Computed values

NbCoAs (space group Pnma)
functional: r2SCAN meta-GGA
computed bandgap energy: 0.00 eV